Computed values

1. GeSeS (I4$_1$/acd): r2SCAN+rVV10 volume of the unit cell 2455 Å³, number of formula units Z 32, volume per atom 25.57 Å³
2. Ag7Zr6F31 (R-3): PBE0 unit cell volume (hexagonal axes, 132 atoms) 1686 Å³, volume per atom 12.77 Å³
3. In$_7$As$_4$Sb$_3$ (R3m): GAM cell volume (hexagonal axes) 1438 Å³, number of atoms in the cell 42, volume per atom 34.23 Å³
4. TaAg$_3$ (P-6m2): MS2 volume of the conventional unit cell (4 atoms) 67.81 Å³
5. TiWCo$_5$Pt (Pmm2): r2SCAN meta-GGA volume of the unit cell 94.94 Å³, number of atoms in the cell 8
6. antifluorite Li$_2$S (Fm-3m): DFT (PBE) unit cell volume 187.7 Å³, number of formula units Z 4
7. BaTh3Au2 (P4/mmm, #123): r2SCAN meta-GGA cell volume V (Z = 1) 181.0 Å³
8. CoNi3Al4 (R3): DFT (PBE) unit cell volume (hexagonal axes, Z = 3) 296.7 Å³, volume per atom 12.36 Å³
9. Nb$_2$W$_2$S$_5$Te$_3$ (Pm): PBE+D3(BJ) unit cell volume 251.4 Å³, number of formula units Z 1, volume per atom 20.95 Å³
10. Os2Si3 (Pbcn): optB86b-vdW conventional cell volume (Z = 8) 566.4 Å³
11. SnMgSeTe (P3m1): r2SCAN meta-GGA unit-cell volume 135.3 Å³, number of formula units Z 1
12. HfCo$_2$Si$_2$ (I4/mmm): r2SCAN meta-GGA volume of the unit cell 130.7 Å³, number of formula units Z 2
13. Ba6Sr3Zn (P21/m): r2SCAN meta-GGA unit cell volume (Z = 2) 1146 Å³
14. TiV$_2$Ni$_9$ (R-3m): DFT (PBE) cell volume (hexagonal axes) 408.6 Å³, number of atoms in the cell 36
15. Cs$_3$Sb$_2$Br$_9$ (P-3m1): B3LYP unit cell volume (Z = 1) 606.2 Å³
16. Hf$_6$VMoSi$_4$ (C2/m): DFT (PBEsol) volume of the unit cell 406.1 Å³, number of formula units Z 2